DFT results

## As1 Rh1 S1(110) slab (P2$_1$3), film thickness 12.2 Å
DFT (LDA) results
remark: doubtful: it includes the strain energy of another functional's geometry
surface energy σ: 1.90 J m-2

## Be1 Hg3 Se4(210) slab (P$\bar{4}$3m)
r2SCAN+rVV10 results
surface energy σ: 0.36 J m-2

## Ag1 Ba1 F1 S1(101) slab (P4/nmm), S termination above AgF
DFT-r2SCAN results
surface energy σ: 0.61 J m-2

## α-Mg3Bi2 (P-3m1), (10-11) surface, ending in Mg over Bi
r2SCAN+rVV10 results
surface energy σ: 0.46 J m-2

## ScAgSn (P63mc), (10-10) surface, 7.9 Å film
PET-MAD-S 1.6 (machine-learned potential) results
surface energy σ: 1.37 J m-2

## ordered Ag$_2$Te$_{0.5}$S$_{2.5}$(001) slab (I4/m), Ag$_4$TeS$_5$ termination above Ag$_4$TeS$_5$
DFT-r2SCAN results
surface energy σ: 0.34 J m-2

## Ir1 Ru5 Ti6(001) slab (Immm), film thickness 19.4 Å
MACE-MPA-0 (machine-learned potential) results
surface energy σ: 2.28 J m-2

## In1 Sc1 Te3(0001) slab (R3m)
r2SCAN+rVV10 results
remark: may be polar
surface energy σ: 0.23 J m-2

## SrRh2SiGe (P4/nmm), (110) surface, 4.2 Å film
DFT-HSE06 results
remark: doubtful: it includes the strain energy of another functional's geometry
surface energy σ: 1.10 J m-2

## Cr1 O7 V2(50$\bar{1}$) slab (C2/c)
DFT-r2SCAN results
surface energy σ: 0.59 J m-2

## Sb(011) slab (Cmce)
r2SCAN+D4 results
surface energy σ: 0.28 J m-2

## La2AgP2O (C2/m), (010) surface, ending in La2AgP2O over La2AgP2O
DFT-r2SCAN results
surface energy σ: 1.04 J m-2

## Ag1 Sc1 Se2(001) slab (P2$_1$2$_1$2$_1$), film thickness 6.5 Å
vdW-DF-cx results
remark: doubtful: it includes the strain energy of another functional's geometry
surface energy σ: 0.63 J m-2

## Br2 Ga1(101) slab (Pnna), Ga termination above Br
r2SCAN+rVV10 results
surface energy σ: 0.14 J m-2

## thortveitite-type In$_2$Ge$_2$O$_7$(20$\bar{1}$) slab
DFT-r2SCAN results
surface energy σ: 1.11 J m-2

## Co1 Ir1 Mn1 Si1(110) slab (F$\bar{4}$3m)
r2SCAN+rVV10 results
surface energy σ: 2.40 J m-2

## ordered Cd$_{0.75}$Zn$_{0.25}$SnAs$_2$(210) slab (P$\bar{4}$)
r2SCAN+rVV10 results
surface energy σ: 0.81 J m-2

## ordered Hg$_{0.25}$Zn$_{0.75}$S(110) slab (Pmn2$_1$), HgS termination above ZnS
DFT-r2SCAN results
surface energy σ: 0.40 J m-2

## O8 Sr1 V3(100) slab (C2/m), film thickness 8.6 Å
DFT-PBEsol results
surface energy σ: 1.09 J m-2

## Br2 O1 Rb4(100) slab (I4/mmm), film thickness 8.1 Å
MACE-MPA-0 (machine-learned potential) results
surface energy σ: 0.18 J m-2

## In3 Na1(112) slab (C2/m)
DFT-r2SCAN results
remark: perhaps lowered by a distortion
surface energy σ: 0.52 J m-2

## KZnSb (P63/mmc), (11-20) surface, 9.0 Å film
DFT-PBEsol results
surface energy σ: 0.47 J m-2

## Ba4 O6 Pt1(12$\bar{3}$2) slab (R$\bar{3}$c)
DFT-r2SCAN results
surface energy σ: 0.86 J m-2

## Pt3 Ru4(110) slab (I4/mmm), film thickness 7.6 Å
DFT-r2SCAN results
surface energy σ: 2.83 J m-2